## rhombohedral LiLuC2O6 (space group R-3)
LDA results
remark: doubtful: it includes the strain energy of another functional's geometry
formation energy from the elements: -2.39 eV per atom

## monoclinic TaWMo2 (space group C2/m)
SevenNet-0 (machine-learned potential) results
formation energy from the elements: -0.17 eV per atom

## VRh6Sn (space group P4/mmm)
r2SCAN results
formation energy from the elements: -0.37 eV per atom

## T′-Nd2CuO4 (space group I4/mmm)
r2SCAN results
formation energy from the elements: -2.83 eV per atom

## monoclinic Hg2Zn3Se3Te2 (space group Cm)
PBEsol results
formation energy from the elements: -0.38 eV per atom

## hexagonal TiAg5 (space group P-62m)
r²SCAN+SOC results
formation energy from the elements: 0.09 eV per atom

## tetragonal LaAu3Al4 (space group P4/mmm)
r2SCAN results
formation energy from the elements: -0.70 eV per atom

## orthorhombic BaMnO2I (space group Cmcm)
r²SCAN+U+rVV10 results
formation energy from the elements: -2.32 eV per atom

## tetragonal Ho2Au2In (space group P4/mbm)
r2SCAN results
formation energy from the elements: -0.94 eV per atom

## Sr2AuP (space group R3m)
r²SCAN+rVV10 results
formation energy from the elements: -0.97 eV per atom

## orthorhombic Y8Te3Se (space group Amm2)
PBEsol results
formation energy from the elements: -0.95 eV per atom

## Co15AuGa16 (space group Fm-3m)
r2SCAN results
formation energy from the elements: -0.16 eV per atom

## orthorhombic AgZnCl3 (space group Cmc21)
HSE06+D3(BJ) results
formation energy from the elements: -1.03 eV per atom

## monoclinic BaSnCuSe3 (space group P21/m)
PBEsol results
formation energy from the elements: -0.88 eV per atom

## monoclinic Y2Pd3Ag2 (space group C2/m)
r2SCAN results
formation energy from the elements: -0.63 eV per atom

## KSmSiSe4 (space group P21)
r²SCAN+rVV10 results
formation energy from the elements: -1.44 eV per atom

## trigonal V2Os3Al (space group P-3m1)
r2SCAN results
formation energy from the elements: -0.49 eV per atom

## tetragonal Ba5InGe2 (space group I4/mcm)
r2SCAN results
formation energy from the elements: -0.59 eV per atom

## rhombohedral K4Tb3HoS8 (space group R-3m)
r²SCAN+rVV10 results
formation energy from the elements: -2.20 eV per atom

## monoclinic SrIn2Si2O8 (space group P21/c)
r2SCAN results
formation energy from the elements: -2.60 eV per atom

## orthorhombic Sn3Ge3S2Se2Te2 (space group Pmm2), (1,1) superlattice
PET-OMat-S (machine-learned potential) results
formation energy from the elements: -0.24 eV per atom

## cubic Na6ZnBr8 (space group Fm-3m)
r²SCAN+rVV10 results
formation energy from the elements: -1.62 eV per atom

## CaMg2Au2 (space group I4/mmm)
PET-MAD-S 1.6 (machine-learned potential) results
formation energy from the elements: -0.64 eV per atom

## monoclinic Ta3Fe2Si (space group C2/m)
r2SCAN results
formation energy from the elements: -0.34 eV per atom

## La3IrSn3 (space group C2/m)
r2SCAN results
formation energy from the elements: -0.88 eV per atom

## CaAl2Si2-type BaMg2As2
HSE06 results
formation energy from the elements: -1.09 eV per atom

## tetragonal AgAl3As2Se2 (space group P-4m2)
WC results
remark: doubtful: it includes the strain energy of another functional's geometry
formation energy from the elements: -0.49 eV per atom

## monoclinic CeInCl4 (space group C2/c)
r²SCAN+U results
formation energy from the elements: -2.09 eV per atom

## MoFe5 (space group P-62m)
optB88-vdW results
remark: doubtful: it includes the strain energy of another functional's geometry
formation energy from the elements: 0.05 eV per atom

## CsLi2SbI6 (space group R-3)
r²SCAN+rVV10 results
formation energy from the elements: -1.03 eV per atom

## monoclinic Bi2TiNbO7 (space group C2)
r2SCAN results
formation energy from the elements: -2.25 eV per atom

## monoclinic Cs2Ag2PaSe4 (space group C2/m)
r²SCAN+rVV10 results
formation energy from the elements: -1.21 eV per atom